Calculated properties

Calculations on rhombohedral BaSr$_{2}$Sb$_{2}$O$_{8}$ [#166] with r²SCAN yield a shear modulus of 20 GPa and a modulus of elasticity in tension of 55 GPa. With r2SCAN+rVV10, we obtain for tetragonal Ag$_{2}$HgAl$_{2}$ [#139] a shear modulus of 12 GPa and a modulus of elasticity in tension of 34 GPa. With r²SCAN, we obtain for tetragonal Ti$_{5}$Rh$_{4}$In [#123] a shear modulus of 62.7 GPa, a modulus of elasticity in tension of 166 GPa, a Poisson ratio (ν) of 0.33, a D$_{calc}$ of 8.10 g cm⁻³, a K of 159 GPa and a Ranganathan–Ostoja-Starzewski anisotropy index of 0.41. Calculations on Cs2NiFeO4 [C2] with r2SCAN+U yield a shear modulus of 24 GPa and a modulus of elasticity in tension of 65 GPa.